Compound & Space group & Functional & Remark & Result \\
\hline
Ni6BSi2 & P-62m & r2SCAN & - & cell volume (Z = 1) 89.98 Å³; volume per atom 9.997 Å³ \\
NbSTe & R3m, No. 160 & PBE+D3(BJ) & - & cell volume (hexagonal axes, Z = 3) 198.3 Å³ \\
Sr2Ag2AsBi & P3m1 & r2SCAN & doubtful & cell volume 166.2 Å³; number of atoms in the cell 6; volume per atom 27.70 Å³ \\
CaIrPtGe2 & P4/nmm & r2SCAN & - & cell volume 182.8 Å³; number of formula units Z 2 \\
TaSn$_3$S$_6$Se$_2$ & Pm, No. 6 & rVV10 & - & cell volume (Z = 1) 291.2 Å³ \\
Fe$_{13}$Zn$_3$ & Pm-3m, No. 221 & r2SCAN & - & cell volume (Z = 1) 191.8 Å³; volume per atom 11.99 Å³ \\
In$_5$P$_2$Sb$_3$ & Imm2, No. 44 & r2SCAN & - & cell volume 621.9 Å³; number of formula units Z 2 \\
K$_2$Np(PO$_4$)$_2$ & P-3, No. 147 & r²SCAN+U & - & cell volume 219.8 Å³; number of formula units Z 1; volume per atom 16.91 Å³ \\
rocksalt indium nitride & Fm-3m, No. 225 & PW91 & - & cell volume 103.5 Å³; number of atoms in the cell 8 \\
Cs$_4$CrSiP$_4$ & C2/m, No. 12 & r²SCAN+rVV10 & - & cell volume 1292 Å³; number of formula units Z 4 \\
TlAu$_2$Sb & Pm, No. 6 & r2SCAN & - & cell volume 93.01 Å³; number of atoms in the cell 4 \\
La$_6$In$_2$SnGe & F222, No. 22 & SevenNet-0 (machine-learned potential) & - & cell volume 1281 Å³; number of formula units Z 4 \\
YScAu$_2$Pb$_2$ & P3m1, No. 156 & PET-MAD-S 1.6 (machine-learned potential) & - & cell volume 142.8 Å³; number of formula units Z 1 \\
TiB$_3$O$_6$ & C2/c, No. 15 & r2SCAN & - & cell volume (Z = 4) 351.6 Å³ \\
Cu$_2$Al$_2$Se$_2$TeS & P1, No. 1 & PET-OMat-S (machine-learned potential) & - & cell volume (8 atoms) 180.4 Å³ \\
USbBi & P4/nmm & PBEsol & - & cell volume 163.2 Å³; number of atoms in the cell 6 \\
AlSeCl & P-1, No. 2 & LDA & - & cell volume (Z = 2) 146.9 Å³ \\
Ba$_2$VO$_3$H & Immm, No. 71 & PBEsol & - & cell volume 201.5 Å³; number of formula units Z 2; volume per atom 14.39 Å³ \\
6H-zinc sulfide & P6$_3$mc, No. 186 & r²SCANh & - & cell volume (Z = 6) 234.6 Å³ \\
MgMoRh$_6$ & P4/mmm, No. 123 & r2SCAN & - & cell volume 112.6 Å³; number of atoms in the cell 8 \\
BaCu$_5$In$_2$ & Immm, No. 71 & r2SCAN & - & cell volume 310.2 Å³; number of formula units Z 2 \\
L21 FeCo$_2$Ga & - & mBEEF & - & cell volume (Z = 4) 181.0 Å³ \\
PtPdGeSi & Pmn2$_1$, No. 31 & OFR2 & - & cell volume (8 atoms) 123.8 Å³ \\
SrCa$_2$Pd$_2$ & P4/mbm, No. 127 & r2SCAN & - & cell volume (Z = 2) 267.5 Å³; volume per atom 26.75 Å³ \\
SrAlSi & P-6m2, No. 187 & r2SCAN & - & cell volume 74.61 Å³; number of atoms in the cell 3 \\
KSr$_2$SbO & P4/mmm, No. 123 & MACE-MPA-0 (machine-learned potential) & - & cell volume 137.0 Å³; number of atoms in the cell 5; volume per atom 27.40 Å³ \\
Co$_2$GaO$_4$ & I4$_1$/amd, No. 141 & PBE+U & - & cell volume (Z = 4) 294.3 Å³ \\
BaSr$_3$Cu$_4$Sb$_4$ & C2/m, No. 12 & r2SCAN & - & cell volume 645.7 Å³; number of formula units Z 2 \\
MgVF6 & Cm & r2SCAN & - & cell volume 639.0 Å³; number of formula units Z 6; volume per atom 13.31 Å³ \\
cobalt & Fm-3m, No. 225 & PBE & - & cell volume (4 atoms) 43.70 Å³ \\
BaSrTiHfO$_6$ & I-4, No. 82 & PET-MAD-S 1.6 (machine-learned potential) & - & cell volume 264.9 Å³; number of formula units Z 2 \\
BiHg$_3$Se$_3$SBr & P6$_3$mc, No. 186 & r²SCAN+rVV10 & - & cell volume 494.6 Å³; number of atoms in the cell 18 \\